Calculated properties

- FeRh4CuIn2 [P4/mmm]: r²SCAN magnetic moment per formula unit 4.9 μB
- GeSi2O6 [P3_2]: r²SCAN total spin moment 0.00 μB per formula unit
- chromium oxybromide [Pmmn]: r2SCAN+U+rVV10 net moment per formula unit 3.0 μB
- Cs3Rb2Br2Cl3 [I4/mmm]: r2SCAN+rVV10 magnetic moment 0.00 μB per formula unit
- CH4EuNaO7P2 [P2_1/c]: r2SCAN+rVV10 magnetic moment 6.00 μB per formula unit
- CaWN2 [R3m]: r²SCAN total spin moment 0.00 μB per formula unit
- Y7Pd2Se2 [Imm2]: r²SCAN net magnetic moment 1.66 μB per formula unit
- ZrV [Pm-3m]: WC (remark: other calculations of this phase find no net moment) magnetic moment per formula unit 1.90 μB
- Au3VTe4 [P-43m]: r2SCAN+rVV10 net magnetic moment 0.00 μB per formula unit
- CaFeOTe [P2_1/m]: HSE magnetic moment 0.00 μB/formula unit
- MnCo4InGa2 [Pmmm]: AM05 (remark: another spin order may be lower) magnetic moment 4.69 μB/formula unit
- SeO3Cl2 [Cm]: r2SCAN+D4 net moment 0.00 μB/formula unit
- CoNi5Ti [I4mm]: LDA (remark: another spin order may be lower) net magnetic moment 3.74 μB/formula unit
- U4Os7Ge6 [Im-3m]: GGA-PBE magnetic moment 3.39 μB per formula unit
- Ba3Pt2ZrO9 [P63/mmc]: r²SCAN total spin moment 0.00 μB/formula unit
- ScTi2Zn3 [P4/mmm]: r²SCAN total spin moment 0.00 μB per formula unit
- CsCeCu2As2 [P-3m1]: r²SCAN magnetic moment per formula unit 1.00 μB
- cesium lead iodide [Fddd]: r2SCAN+rVV10 magnetic moment 0.00 μB per formula unit
- cadmium orthoborate [P-1]: r²SCAN net magnetic moment 0.00 μB per formula unit
- RuNi5Sn2 [I4/mmm]: LDA total magnetic moment 0.00 μB/formula unit
- Ca3PdGe3 [Cmcm]: r2SCAN+rVV10 magnetic moment 0.00 μB/formula unit
- TaCuGa2 [P4/mmm]: r²SCAN net magnetic moment 0.00 μB per formula unit
- Cu2Ti3Ta2O13 [C2/c]: r2SCAN+U total magnetic moment 0.00 μB/formula unit
- BaEr2PdO5 [Immm]: HSE (remark: another spin order may be lower) total spin moment 7.33 μB per formula unit